Computed values

## orthorhombic MgP2Si in Pna21, V(Mg)
r2SCAN with HSE06 band edges results
remark: further charges may be stable
unpaired electron number in the q = +2 state: 0.00
unpaired electron number in the q = -1 state: 1
unpaired electron number in the q = -2 state: 0.00

## rhombohedral C2MnO6 in R-3
hybrid DFT (HSE06) results
calculated band gap of the monolayer: 3.24 eV

## KMgRuCl6 in P312
r2SCAN+rVV10 shifted to the HSE06 gap results
calculated offset of the absorption onset above the band gap: 0.04 eV
direct absorption onset at α = 10 μm⁻¹: 4.21 eV
α_dir(589 nm): 0.00 per μm
ideal solar cell efficiency η (thickness L = 0.5 μm, direct absorption): 9.1 %

## (110) tetragonal Au2BrCs3 surface in P4/mmm, 5.9 Å thick
PET-OMat-S (machine-learned potential) results
specific surface energy: 0.11 J/m2

## orthorhombic Co2Sc3Sn3 in Cmcm
DFT (r2SCAN) results
minimum cobalt–tin bond distance d_min: 2.52 angstrom
minimum scandium–cobalt bond distance d_min: 2.71 angstrom

## Ir (111) in contact with fluorite-type BaF2 (110)
r2SCAN+rVV10 results
metal–substrate distance: 2.18 angstrom

## Co3IrPt4 in Pmma
DFT (r2SCAN) results
Ir local moment: 0.56 μB

## BaCo2Si2 in I4/mmm
DFT (r2SCAN) results
ρ_calc: 5.49 g/cm3
energy relative to competing phases: 18 meV atom⁻¹
total DOS at the Fermi energy: 0.29 per eV per atom

## orthorhombic As2Ti in Pnnm
DFT (r2SCAN) results
electron-phonon coupling strength: 0.19
Σλ_ν/λ for the three lowest phonon branches (ν = 1–3): 10 %
T_c: 0.00 K
anisotropic superconducting transition temperature: 0.00 K
Sommerfeld constant γ including the electron-phonon factor (1 + λ): 1.3 mJ/(K² mol of formula units)
spin-summed density of states at the Fermi energy: 0.15 per eV per atom

## Bi2ZnZrO6 in R3, Al on Zn's site, in the growth that favours it most
r2SCAN with HSE06 band edges results
formation energy at the VBM for charge state +1: -1.92 eV
formation energy at the VBM for charge state 0: 1.40 eV
formation energy at the VBM for charge state -1: 4.80 eV

## Al (111)/hexagonal ZnS (0001)A interface
r2SCAN+rVV10 results
smallest cross-interface atomic separation: 2.28 angstrom
dipole-induced potential shift at the interface: -0.809 eV

## trigonal Mg3N2 in P-3m1
B3PW91 results
calculated minimum direct band gap: 3.204 eV
measured: Mg3N2 (anti-bixbyite, Ia-3): band gap 2.8 eV

## amorphous Ta2O5–SiO2 (62.6 mol% Ta2O5, 37.4 mol% SiO2)
r2SCAN+rVV10 results
remark: a learned potential made the glass
average O Born effective charge Z*: -2.32 e
average Si Born effective charge Z*: 4.02 e
average Ta Born effective charge Z*: 5.99 e

## tetragonal Al4PdPt3Sr2 in P-4m2
DFT (r2SCAN) results
minimum palladium–aluminum bond distance d_min: 2.52 angstrom
minimum platinum–aluminum bond distance d_min: 2.52 angstrom
minimum strontium–palladium bond distance d_min: 3.31 angstrom

## monoclinic Si2Sn5Sr4 in P2/m
DFT (r2SCAN) results
modulus of rigidity: 26.6 GPa
Young's modulus E: 65.3 GPa
Poisson ratio: 0.22
ρ_calc: 5.03 g/cm3
bulk modulus of elasticity: 39.2 GPa
A^U: 0.14

## orthorhombic O2V in Pca21
r2SCAN+U results
magnetic polarization J: 0.40 T

## Ta2Ru3Pt3 in Pmmm
DFT (r2SCAN) results
unscreened plasma energy of the conduction electrons: 4.89 eV
smallest principal value of unscreened ħω_p: 3.90 eV
lowest volume plasmon energy E_p: 13.79 eV
percentage of solar radiation absorbed by an opaque slab: 40 %
fraction of daylight transmitted by a 10-nm-thick film: 9 %
spectral width of the hyperbolic regime: 0.00 eV

## Fm-3m NaBr(100) on P-3m1 Ba5Nb4O15(0001)
r2SCAN+rVV10 with HSE06 band edges results
valence band offset (NaBr relative to Ba5Nb4O15): 0.368 eV
conduction band offset (NaBr relative to Ba5Nb4O15): 1.60 eV

## monoclinic CoRhSc4 in C2/c
DFT (r2SCAN) results
DOS at the Fermi level: 0.63 per eV per atom

## tetragonal Mg4ScZn5 in P4/mmm
DFT (r2SCAN) results
intensity reflection coefficient at 450 nm: 70 %
intensity reflection coefficient at 550 nm: 72 %
intensity reflection coefficient at 633 nm: 75 %
intensity reflection coefficient at 650 nm: 76 %

## Ti2PdAu6 in C2/m
DFT (r2SCAN) results
magnitude of the Ti spin magnetic moment with spin-orbit coupling: 0.64 μB

## (001) tetragonal Bi4In4K3 surface in I4/mmm
DFT (LDA) results
specific surface energy: 0.15 J/m2

## orthorhombic BeCd3S3Te in Amm2, same cell size and shape as BeHg3TeS3
hybrid DFT (HSE06) results
onset energy of strong light absorption (abs. coeff. 10/μm): 3.649 eV
R(589 nm): 18.61 %
589 nm refractive index: 2.517
absorption index k at 589 nm: 0.028
193 nm refractive index: 2.635
absorption index k at 193 nm: 1.529

## MgZnS2 in Cm, at 300 K
DFT (r2SCAN) results
frequency at which the normalised accumulated lattice thermal conductivity reaches 50%: 48 cm⁻¹
frequency at which the normalised accumulated lattice thermal conductivity reaches 90%: 125 cm⁻¹

## (01-12) rhombohedral B2O6SrTi surface in R-3, top layer half a layer of O, then B, O, half a layer of O and SrTi
DFT (r2SCAN) results
position of filled surface states above the valence band edge: 0.11 eV
mean in-plane tensile surface stress: 0.7 N/m

## monoclinic NaO8S2Sb in C2/m
DFT (r2SCAN) results
minimum sulfur–oxygen bond distance d_min: 1.44 angstrom
minimum antimony–oxygen bond distance d_min: 2.28 angstrom
minimum sodium–oxygen bond distance d_min: 2.31 angstrom

## CaMn4O8 in P-1
r2SCAN+U results
energy above hull (E_hull): 43 meV atom⁻¹
ρ_calc: 3.91 g/cm3

## monoclinic DyK2PmS4 in P2/m
r2SCAN+rVV10 results
hole effective mass along [010]: 0.64 m0
m_h* along a: 0.64 m0
hole effective mass perpendicular to the ab plane: 3.4 m0

## tetragonal CaRhSb2 in P4/nmm
DFT (r2SCAN) results
n(Rh 4d) per atom summed over filled states: 8.5
Rh 4d-band center vs. E_F (occupied states): -2.85 eV
n(Sb 5s) per atom summed over filled states: 1.7
Sb 5s-band center vs. E_F (occupied states): -9.55 eV
n(Sb 5p) per atom summed over filled states: 3.7
Sb 5p-band center vs. E_F (occupied states): -3.09 eV

## (100) orthorhombic CdHgOSe surface in Pca21, 13.4 Å thick
r2SCAN+rVV10 results
surface electron affinity: 5.12 eV

## Nb5W3 in P4/mmm
hybrid DFT (HSE06) results
density of states within about 0.2 eV of the Fermi energy: 0.786 states/eV per atom

## monoclinic Br2IRbZn in P21/m
r2SCAN+rVV10 results
calculated bandgap energy: 4.03 eV